Simulation summary

Within PBEsol, Bi5InSr2 in Cmmm, #65 is found to have a N(E) within ~0.2 eV of EF of 0.644 states/eV per atom.